Computed values

When epsilon-FeSi (space group P213) is calculated with r2SCAN-L, the magnetic moment is 0.00 Bohr magnetons per atom. Experiment gives FeSi (phase not stated) a saturation moment per atom of 0.1 μB (5 K, disordered alloy, per Fe atom, magnetisation measurements). We ran vdW-DF3-opt2 on Sr2ZnSn2OS6 (space group P-421m) and found that its formation enthalpy is -1.30 eV atom⁻¹. We ran r2SCAN+U on AlNiAgF6 (space group P-31c, no. 163) and found that its elastic tensor component C11 is 127 GPa, its elastic tensor component C12 is 70.4 GPa, its elastic tensor component C13 is 44.2 GPa, its elastic tensor component C33 is 58.3 GPa, its elastic tensor component C44 is 16.0 GPa and its elastic tensor component C15 is 5.8 GPa. When AuBiSe (space group P3m1, no. 156) is calculated with r2SCAN+rVV10, the ρ × λ (worst axis) is 24.9 ×10⁻¹⁶ Ω m². When Ni(001) on CaF2(110) (fluorite structure) is calculated with r2SCAN+rVV10 (remark: this method failed a lab check: a work of adhesion's change between two substrates), the reversible work per unit area to separate the interface into two free surfaces is 0.65 J m-2, the W_ad (capped at 2γ_metal) is 0.65 J m-2 and the Young's contact angle is 141 deg. We ran r2SCAN+rVV10 shifted to the HSE06 gap on α-Hg3S2Cl2 (space group I213, no. 199) and found that its n(0) is 2.26, its ion-clamped dielectric constant is 5.13, its 589 nm refractive index is 2.37, its Abbe number V_d is 16, its optical absorption edge at 1 μm⁻¹ (direct transitions only) is 3.54 eV and its computed absorption edge offset above E_g is 0.39 eV. We ran r2SCAN on PdPt4CdSb (space group P4/mmm, no. 123) and found that its volume is 17.4 Å3/atom. When RbTl2In3F12 (space group R-3m) is calculated with r2SCAN, the conduction-band density-of-states effective mass is 0.69 m_e, the N_c at 300 K is 1.4e+19 per cm³, the energy offset of the second conduction band from the first is 1.68 eV, the m_h is 24 m_e, the valence band DOS mass is 22 m_e and the N_V (300 K) is 2.6e+21 per cm³. When NpAlAcO6 (space group P312, no. 149) is calculated with r2SCAN, the magnetic moment is 0.11 Bohr magnetons per atom. We ran r2SCAN on Mg2Te3O8 (space group C2/c, no. 15) and found that its computed smallest direct gap is 4.05 eV and its computed fundamental gap including spin–orbit effects is 3.91 eV. When the (21-34) surface of In3GaO6 (space group R-3) (ending in InO over InO2, from the bulk band edges) is calculated with r2SCAN, the valence band maximum below the vacuum level is 6.51 eV. We ran HSE06 on RhPt3 (space group Pm-3m, no. 221) (external pressure of 2 GPa) (remark: doubtful) and found that its average Fermi velocity is 3.921 10⁵ m/s. We ran r2SCAN on Zn4Ti (space group Imma, no. 74) and found that its ρ × λ (worst axis) is 18.4 ×10⁻¹⁶ Ω m². We ran HSE06 on the (010) surface of CaH2F4 (space group Fddd) (5.0 Å film) and found that its computed lowest direct bandgap is 9.340 eV. We ran r2SCAN+rVV10 on yttrium oxynitrate (YO(NO3)) (space group Pcca, no. 54) and found that its formation enthalpy is -1.90 eV atom⁻¹. We ran r2SCAN on CuPtCo4 (space group P-6, no. 174) and found that its magnetic moment is 1.33 Bohr magnetons per atom. When CrSe2 (space group P-3m1) is calculated with HSE06, the mean density of states in a window of roughly ±0.4 eV centred on E_F is 0.380 states/eV per atom, the DOS spin polarization near E_F is 34.19 % and the maximum local spin moment is 2.994 μ_B. We ran HSE06 on ZrNa2Se3 (space group C2/m, no. 12) and found that its computed band gap E_g is 2.12 eV. We ran r2SCAN on La5Ge2C2 (space group Pbam, no. 55) and found that its plasma energy ħω_p is 0.96 eV, its root mean square (RMS) electron velocity on the Fermi surface is 2.40 ×10⁵ m/s, its ρ_0 × λ is 137 ×10⁻¹⁶ Ω m², its lowest free-carrier plasma energy is 0.84 eV, its Drude plasma energy (maximum over directions) is 1.02 eV and its ρ × λ (best axis) is 124 ×10⁻¹⁶ Ω m². We ran r2SCAN on a neutral missing Sr atom in In4IrSr (space group Pmma, no. 51) (at the Sr-rich extreme) and found that its formation enthalpy is 2.75 eV. We ran r2SCAN on BeNa2Ge2O6 (space group Fdd2, no. 43) and found that its volume is 12.5 Å3/atom. When a random alloy of La0.875Sc0.125VO4 (space group I41/amd) is calculated with r2SCAN, the average first-neighbour La–O interatomic distance is 2.51 Å and the average first-neighbour Sc–O interatomic distance is 2.31 Å. When Ti2UNa2Te6 (space group C2/m, no. 12) is calculated with r2SCAN+rVV10, the zz component of the Na electric-field-gradient tensor in its principal axis system is -0.16 ×10²¹ V/m², the EFG asymmetry parameter η at the Na site is 0.56, the abs(C_Q) for Na is 0.415 MHz, the highest zero-field quadrupole resonance frequency of the Na nuclei is 0.218 MHz, the zz component of the Ti electric-field-gradient tensor in its principal axis system is 2.01 ×10²¹ V/m² and the EFG asymmetry parameter η at the Ti site is 0.19. When NbTaCaO6 (space group P-31c, no. 163) is calculated with r2SCAN, the hole effective mass m_h* in the (001) plane is 3.8 m_e and the m_h* along c is 3.2 m_e. When BiCu2O6P (space group Pnma, no. 62) is calculated with r2SCAN, the formation enthalpy is -1.53 eV atom⁻¹. When ordered In0.5Ga1.5Sn (space group Cmmm, no. 65) is calculated with r2SCAN, the N(E_F) with SOC is 0.42 per eV per atom. When Ir(111) bonded to AlN(11−20) is calculated with r2SCAN+rVV10 with HSE06 band edges, the electron barrier height is 3.23 eV. When PdMnSi (space group Pnma, no. 62) is calculated with r2SCAN, the magnetic moment is 1.09 Bohr magnetons per atom. We ran GW (G0W0@r2SCAN) on Mg4VO5 (space group I4/m) and found that its computed smallest direct gap is 3.58 eV, its computed fundamental gap including spin–orbit effects is 3.56 eV, its QP weight at the VBM is 0.75 and its spectral weight of the quasiparticle peak at the CBM is 0.84. We ran r2SCAN+rVV10 shifted to the HSE06 gap on CrZnCsSe3 (space group P21/m, no. 11) and found that its n(0) is 2.56, its ion-clamped dielectric constant is 6.53, its 589 nm refractive index is 3.12, its long-wavelength birefringence is 0.237, its optical birefringence at 589 nm is 0.722 and its optical absorption edge at 1 μm⁻¹ (direct transitions only) is 1.93 eV. When monolayer MoS2 on TiS2 is calculated with r2SCAN+rVV10 with HSE06 band edges (remark: this method failed a lab check: a barrier's change between two contacts, against spectra), the electron barrier height is 1.59 eV and the hole barrier height is 0.487 eV. When antiferrodistortive strontium titanate ([110], [001] shear strain component = +1.2%) is calculated with rigid-ion Morse (force field) (remark: doubtful), the softest optical mode frequency at q = 0 (negative if unstable) is 114.7 1/cm.